Q: What does r²SCAN give for Li4Ca2MgSi2N6 (space group C2/m, no. 12)?
A: The volume of the unit cell (30 atoms) is 320.4 Å³ and the volume per atom is 10.68 Å³.

Q: What does WC give for Ba3Mg2Cu2Bi4 (space group P-3m1)?
A: The volume of the unit cell is 342.5 Å³, the number of formula units Z is 1 and the volume per atom is 31.13 Å³.

Q: What does PBEsol give for Fe5RhPt2 (space group I4/mmm, no. 139)?
A: The volume of the unit cell (Z = 2) is 203.8 Å³.

Task: estimate the PBEsol result for Hf2Ti2MoN5 (space group I4mm, no. 107).
Answer: volume of the unit cell 206.9 Å³ and number of atoms in the cell 20

Q: What does r²SCAN give for La2RhPt9 (space group Cmmm)?
A: The volume of the unit cell (Z = 2) is 444.7 Å³.

Task: estimate the PBEsol result for Ba2ZnBi2 (space group Cmc2_1, no. 36).
Answer: volume of the unit cell 737.1 Å³ and number of formula units Z 4

Task: estimate the HSE06 result for HfAuCu (space group P4/nmm, no. 129).
Answer: volume of the unit cell 101.7 Å³ and number of formula units Z 2

Q: What does r²SCAN give for TaTi2 (space group Fd-3m)?
A: The volume of the unit cell (Z = 8) is 418.0 Å³.

Q: What does mBEEF give for Ba2PbTe3 (space group P-3m1, no. 164)?
A: The volume of the unit cell (6 atoms) is 247.8 Å³.

Q: What does r²SCANh give for Bi4Ge5O14(BO3)F (space group P1, no. 1)?
A: The volume of the unit cell (Z = 1) is 410.5 Å³.

Task: estimate the r²SCAN result for MoSi2-type Zr2Pd (space group I4/mmm, no. 139).
Answer: volume of the unit cell (6 atoms) 120.2 Å³

Q: What does r²SCAN give for LaCoAuGe2 (space group I-4m2, no. 119)?
A: The volume of the unit cell (10 atoms) is 192.9 Å³.

Task: estimate the PBEsol result for LaYSe4 (space group C2/m, no. 12).
Answer: volume of the unit cell (24 atoms) 659.3 Å³

Q: What does r²SCAN give for Ca2Pt4Sn3 (space group Cmce, no. 64)?
A: The volume of the unit cell is 740.5 Å³ and the number of atoms in the cell is 36.

Task: estimate the r²SCAN result for AlRhZrO5 (space group P21/c).
Answer: volume of the unit cell 666.9 Å³ and number of formula units Z 8

Task: estimate the r²SCAN result for MgGa2Te4 (space group Fmm2, no. 42).
Answer: volume of the unit cell 905.3 Å³ and number of atoms in the cell 28

Q: What does HSE06 give for MgRh2O6 (space group P-31m, no. 162)?
A: The volume of the unit cell is 94.34 Å³ and the number of atoms in the cell is 9.

Q: What does r²SCAN+rVV10 give for CuInTeS (space group I2_12_12_1, no. 24)?
A: The volume of the unit cell (Z = 4) is 402.4 Å³ and the volume per atom is 25.15 Å³.

Task: estimate the r²SCAN result for NiPtP4 (space group P2_1/c, no. 14).
Answer: volume of the unit cell 175.4 Å³ and number of formula units Z 2

Q: What does PBEsol give for CaZn3O4 (space group I-42m, no. 121)?
A: The volume of the unit cell (16 atoms) is 207.4 Å³ and the volume per atom is 12.96 Å³.

Task: estimate the rev-vdW-DF2 result for AtF3 (space group Cmcm).
Answer: volume of the unit cell (Z = 4) 289.2 Å³

Q: What does PW91 give for HfZrMo4N6 (space group C2/m)?
A: The volume of the unit cell is 265.3 Å³ and the number of formula units Z is 2.

Task: estimate the LDA result for TaNb3Ir5Ga (space group P2/m, no. 10).
Answer: volume of the unit cell 300.2 Å³ and number of formula units Z 2

Q: What does SevenNet-l3i5 (machine-learned potential) give for CdBeV4O8 (space group F-43m, no. 216)?
A: The volume of the unit cell is 629.6 Å³ and the number of formula units Z is 4.